DFT results

Ni8Al2Sn (C2/m) by r2SCAN → electrons per atom (filled shells, Sn 5p) 3.0, band centre from the Fermi level (filled shells, Sn 5p) -4.51 eV
Co3Ni5Al4 (P3m1) by PBEsol (remark: doubtful) → net magnetic moment 0.3 μB/atom
Zr3Rh (P4/mmm) by r2SCAN → absorption of a small sphere in water (400 to 700 nm) 16 μm²/μm³, absorption of a small sphere in water (700 to 1350 nm) 4.1 μm²/μm³
amorphous SiO2/largely crystalline HfO2 with an oxide layer of 50% Nb and 50% W by r2SCAN with HSE06's opening (remark: a learned potential made the glass) → calculated slab gap 3.856 eV
Ibam SiS2(100) on R-3m AgScO2(0001) by r2SCAN+rVV10 → work of separation 0.51 J/m², shortest distance across 2.36 Å, interface dipole -0.31 eV
Sr2TaIr4Ge3 (P-4m2) by r2SCAN → reflectance (450 nm) 46 %, reflectance (550 nm) 40 %, reflectance (633 nm) 50 %, reflectance (650 nm) 51 %
KRb3Sr4Bi3As (I4mm) by PET-OMat-S (machine-learned potential) → highest zone-centre vibration of the computed cell 144.4 cm⁻¹, energy of mixing from KRb3Sr4Bi4 and KRb3Sr4As4 in the I4mm structure 8.059 meV/atom
HfCu5Al7 (Imm2) by r2SCAN → plasma frequency 4.17 eV, rms Fermi velocity 6.41 ×10⁵ m/s, resistivity times mean free path 19.3 ×10⁻¹⁶ Ω m², lowest plasma frequency 3.42 eV, highest plasma frequency 5.03 eV, resistivity times mean free path along best axis 13.5 ×10⁻¹⁶ Ω m²
PdAg2Sn4 (C2/m) by r2SCAN → elastic constant (C46) 5.3 GPa
CaCoRhAs2 (I-4m2) by r2SCAN → electrons per atom (filled shells, As 4p) 3.8, band centre from the Fermi level (filled shells, As 4p) -4.55 eV
MoSeTe/BiI3 bilayer by r2SCAN+rVV10 with HSE06 band edges (remark: this method failed a lab check: barrier for holes) → hole barrier from the lower sheet into the upper -1.800 eV
Rb2TlPt3Ir3B7N7Te12 (P3) by HSE06 → calculated least direct gap 0.44 eV
CaB2C16 (Cmmm) by r2SCAN → shear modulus 83 GPa, Young's modulus 203 GPa
SnCd2ZnSe4 (P1) by r2SCAN → hole mass (harmonic mean over directions) 0.728 m_e
TlCdBr3 (Pnma), (101) surface, ending in Br over Tl, from the bulk band edges by r2SCAN+rVV10 → surface ionization energy 6.6 eV
CaBi2O4 (C2/m), calcium-on-bismuth antisite defect, in the growth limit that most favours this defect by r2SCAN with HSE06 band edges → formation energy with Fermi level at valence band top (charge -1) 2.30 eV
Ca4NiO6 (R-3c), nitrogen on the oxygen site by r2SCAN with HSE06 band edges → unpaired electrons (charge +1) 2, unpaired electrons (charge 0) 1, unpaired electrons (charge -1) 0.00
tetragonal Ba2YCu3O6, oxygen interstitial by r2SCAN+U → binding energy of one added O atom 0.77 eV, volume that one added O atom takes up 0.3 Å³, change of the cell's net moment with one O atom added 0.00 μB, size of the change of volume on adding one O atom 0.3 Å³
Ag3ZrF7 (Cm) by r2SCAN → density 5.69 g/cm³
benitoite-type BaTiSi3O9 by MS2 → formation energy -3.0 eV/atom
SrNb8O14 (Pbam), holes by HSE06 + SOC → highest power factor over relaxation time (300 K) 12 ×10¹⁰ W/(m K² s), highest power factor over relaxation time (600 K) 14 ×10¹⁰ W/(m K² s), highest power factor over relaxation time (900 K) 14 ×10¹⁰ W/(m K² s)
Sr3Fe2O6 (R-3c) by r2SCAN+U → mean Bader basin volume (Sr) 16.0 Å³, mean Bader basin volume (Fe) 8.2 Å³, mean Bader basin volume (O) 13.8 Å³
SnGe3S4 (R-3m) by PBEsol → volume 20 Å³/atom
CaRuGa2 (Pnma) by r2SCAN → reflectance (450 nm) 44 %, reflectance (550 nm) 44 %, reflectance (633 nm) 45 %, reflectance (650 nm) 45 %
BaCa4Si3 (P4/mmm) by r2SCAN → absorption of a small sphere in water (400 to 700 nm) 13 μm²/μm³, absorption of a small sphere in water (700 to 1350 nm) 4.2 μm²/μm³
ScSe2 (C2/m), (001) surface, ending in Se over ScSe, from the bulk band edges by HSE06 → surface ionization energy 5.4 eV
SrMn(AsO4)2 (C2/m) by r2SCAN+U and HSE06 → strongest infrared line 713 cm-1, strongest infrared line's intensity 2552 km/mol, total infrared intensity 9730 km/mol, highest polar longitudinal frequency 937 cm-1
technetium dibromide (C2/m) by r2SCAN+rVV10 → electron density of states mass 1.3 m_e, effective density of conduction states at 300 K 3.6e+19 per cm³, distance to the next conduction band 0.45 eV, hole mass 4.0 m_e, hole density of states mass 9.8 m_e, effective density of valence states at 300 K 7.7e+20 per cm³
Co4Ta2Si3Ge (Amm2) by PET-OMat-S (machine-learned potential) → formation energy -0.4 eV/atom
CaLaRu2Sn2 (P4mm) by r2SCAN → shear modulus 35.3 GPa, Young's modulus 90.4 GPa, Poisson ratio 0.28, density 6.98 g/cm³, hydrostatic bulk modulus 66.6 GPa, universal anisotropy index 1.4
Ag2Ga2TeSe3 (C2), Se on Te's site, in the growth that favours it most by r2SCAN+rVV10 with HSE06 band edges → formation energy with Fermi level in mid gap -0.04 eV
Ag5BiS5 (C2/m) by r2SCAN → band centre from the Fermi level (filled shells, S 3p) -3.24 eV